Calculations on K6Ta3Nb3O12(BO3)4 (space group Pm) with r²SCAN yield a volume of 13 Å³/atom.
Calculations on CoFe7 (space group Fm-3m) with HSE (remark: doubtful) yield a volume of 13 Å³/atom.
With HSE, we obtain for Ga2AsP (space group Cmmm) a volume of 23 Å³/atom.
Calculations on Fe2AuAl (space group P4mm) with r²SCAN yield a volume of 14 Å³/atom.